First-principles data

We ran GW (G0W0 from PBEsol) on Co8P8Te5Se3 (P1) (-2% biaxial strain in the (001) plane) and found that its theoretical band gap is 1.0 eV.

When Li4FeSnO6 (C2) is calculated with HSE06, the theoretical band gap is 1.5 eV.

We ran HSE06 on TlNpCl5 (C2/c, No. 15) and found that its theoretical band gap is 3.1 eV.

When MgTi2O4 (P1, No. 1) is calculated with HSE06, the theoretical band gap is 1.5 eV.

We ran r²SCAN+rVV10 on HgPdBr4 (P2_1/c, No. 14) and found that its theoretical band gap is 1.0 eV.

When CuHg2GaSe4 (I-4, No. 82) is calculated with r²SCAN+rVV10, the theoretical band gap is 0.0 eV.

When Zn2Ge3 (C2/m, No. 12) (in the unit cell of Mg2Ge3) is calculated with HSE12s, the theoretical band gap is 0.0 eV.

We ran r2SCAN on TiVFe (Cmcm, No. 63) and found that its theoretical band gap is 0.0 eV.

We ran HSE06 on DyNi(SO4)(OH)3 (Pnma) (remark: 4f levels left out) and found that its theoretical band gap is 5.7 eV.

We ran HSE06 on In2V2O7 (Fd-3m, No. 227) and found that its theoretical band gap is 1.9 eV.

We ran r²SCAN+U+rVV10 on Co2Sb2O5 (P41212) and found that its theoretical band gap is 2.0 eV.

When NaAlGeSe3 (P2_1/m, No. 11) is calculated with r²SCAN+rVV10, the theoretical band gap is 1.3 eV.

When BiOSe (I4/mmm, No. 139) is calculated with DD-r²SCANH with spin-orbit coupling, the theoretical band gap is 0.9 eV.

When Rb3DyCl6 (P2_1/c, No. 14) is calculated with HSE06 (remark: 4f levels left out), the theoretical band gap is 6.8 eV.

When TiRh5 (Cmmm, No. 65) (-1% strain applied along the [001] axis) is calculated with HISS, the theoretical band gap is 0.0 eV.

We ran r2SCAN on Sc2Ti2ReAl3 (I-4m2, No. 119) and found that its theoretical band gap is 0.0 eV.

We ran HSE06 on KMo2O4 (P-1) and found that its theoretical band gap is 1.3 eV.

We ran vdW-DF on VPtNi (P-6m2) and found that its theoretical band gap is 0.0 eV.

When ordered HfS0.5Se0.5Te (P3m1, No. 156) is calculated with HSE06 (remark: doubtful), the theoretical band gap is 0.3 eV.

When cubic perovskite KNiF3 is calculated with r2SCAN (remark: doubtful), the theoretical band gap is 3.2 eV. When it is measured, the band gap is 6.2 eV (cubic perovskite, approximate value).

When HfZrCu (P4/mmm, No. 123) is calculated with PBEsol, the theoretical band gap is 0.0 eV.

We ran r2SCAN on Ca2(SO3)2·H2O (Pbcn) and found that its theoretical band gap is 5.7 eV.

We ran r2SCAN on LaSiO (R-3m, No. 166) and found that its theoretical band gap is 0.7 eV.

We ran HSE06 on CuSeS (P213) and found that its theoretical band gap is 0.0 eV. Experiment gives CuSeS (phase not stated) a band gap of 0 eV (a metal, no gap).

We ran HSE06 on 3R-MoS2 (R3m, No. 160) and found that its theoretical band gap is 1.4 eV.

When Sc4Ga2O (I4/mmm, No. 139) is calculated with r²SCAN+D3(BJ)-ATM, the theoretical band gap is 0.0 eV.

When FeGa3 (P4_2/mnm, No. 136) (at the r²SCAN equilibrium geometry) is calculated with mBJ, the theoretical band gap is 0.6 eV.

When Ag3AmS3 (R-3, No. 148) is calculated with HSE06, the theoretical band gap is 0.8 eV.

When ordered Ga0.5Al0.5N (P3m1, No. 156) is calculated with HSE06+D3, the theoretical band gap is 4.4 eV.

When triclinic EuMo6S8 is calculated with HSE06, the theoretical band gap is 0.0 eV.

We ran HSE06 on CuAg2Sn4 (C2/m, No. 12) and found that its theoretical band gap is 0.0 eV.

When AlN (-1.5% equibiaxial strain in (11-20)) is calculated with PBEsol, the theoretical band gap is 4.2 eV. When unstrained AlN (P63mc) is measured, the band gap is 6.1 eV.